Calculated properties

| Crystal | Space group | Functional | Result |
|---|---|---|---|
| Mg2InSbO6 | No. 146 | optPBE-vdW | unit-cell volume (hexagonal axes) 349.0 Å³; number of formula units Z 3 |
| Fe-Co-Pt-Ni compound Fe3Co4PtNi4 | No. 25 | LDA | unit-cell volume 128.2 Å³; number of formula units Z 1; volume per atom 10.68 Å³ |
| lead tin telluride (Pb3SnTe4) | No. 123 | MACE-MPA-0 (machine-learned potential) | unit-cell volume (8 atoms) 278.1 Å³ |
| B11 ZrAg | - | PET-OMat-S (machine-learned potential) | unit-cell volume 81.09 Å³; number of atoms in the cell 4 |
| γ-GeSe | P63mc | rev-vdW-DF2 | unit-cell volume 191.2 Å³; number of atoms in the cell 8 |
| cesium silver telluride (CsAg5Te3) | No. 136 | revPBE+D3 | unit-cell volume (36 atoms) 932.0 Å³ |
| calcium beryllium nitride (CaBe2N2) | No. 164 | r²SCAN | unit-cell volume 45.55 Å³; number of atoms in the cell 5; volume per atom 9.110 Å³ |
| Bi2Se | P-3m1 | r²SCAN | unit-cell volume (12 atoms) 380.0 Å³ |
| zirconium iridium silicide (ZrIrSi) | No. 62 | r²SCAN | unit-cell volume (Z = 4) 192.5 Å³ |
| BaSr3N4Cl2 | P1 | PET-OMAD-S (machine-learned potential) | unit-cell volume (10 atoms) 201.6 Å³ |
| CuInOTe | No. 129 | r²SCAN | unit-cell volume 147.0 Å³; number of formula units Z 2 |
| yttrium titanium nitride (Y3TiN4) | No. 65 | r²SCAN | unit-cell volume 210.7 Å³; number of atoms in the cell 16 |
| titanium tungsten silicide (TiWSi) | No. 129 | r²SCAN | unit-cell volume 93.61 Å³; number of formula units Z 2; volume per atom 15.60 Å³ |
| yttrium germanide (YGe) | No. 11 | AM05 | unit-cell volume 88.36 Å³; number of formula units Z 2; volume per atom 22.09 Å³ |
| Ba2GeO4 | P21/m | HSE06 | unit-cell volume (14 atoms) 254.8 Å³ |
| Ge2Sb2STe4 | No. 8 | LDA | unit-cell volume (18 atoms) 515.4 Å³ |
| strontium chromium hafnium oxide (Sr24CrHf3O32) | No. 123 | r²SCAN | unit-cell volume (60 atoms) 1030 Å³; volume per atom 17.16 Å³ |
| zirconium indium carbide (Zr3InC) | No. 221 | PET-MAD-S 1.6 (machine-learned potential) | unit-cell volume (Z = 1) 96.08 Å³ |
| Nb-In compound Nb5In3 | No. 65 | optPBE-vdW | unit-cell volume 310.9 Å³; number of formula units Z 2 |
| Nb-In-Sn compound NbInSn | No. 2 | r²SCAN | unit-cell volume (72 atoms) 1623 Å³ |
| Zn-La-Sc-Cd compound ZnLaScCd | No. 216 | r²SCAN | unit-cell volume 395.1 Å³; number of formula units Z 4 |
| SrPbTi2S6 | P4/mmm | PET-MAD-S 1.6 (machine-learned potential) | unit-cell volume 217.0 Å³; number of atoms in the cell 10 |
| BaSrZr2O6 | Pmm2 | PBEsol | unit-cell volume (10 atoms) 143.3 Å³ |
| cadmium germanium phosphide chalcopyrite | - | PBEsol | unit-cell volume 354.6 Å³; number of formula units Z 4; volume per atom 22.16 Å³ |